Calculated properties

| compound | symmetry | method | frequency of the strongest Raman line in HSE06 [cm⁻¹] | scattering efficiency of the strongest Raman line above 50 cm⁻¹ in HSE06 [10⁻⁹ per cm and steradian] | scattering efficiency of all the Raman lines above 50 cm⁻¹, longitudinal ones aside, in HSE06 [10⁻⁹ per cm and steradian] | share of the strongest Raman line in the spectrum's area, in HSE06 [%] | highest vibration at Γ, without the longitudinal shift, in HSE06 [cm⁻¹] |
|---|---|---|---|---|---|---|---|
| LiBaIrF6 | P21/c | DFT-HSE06 | 586 | 21.1 | 115.3 | 18 | 609 |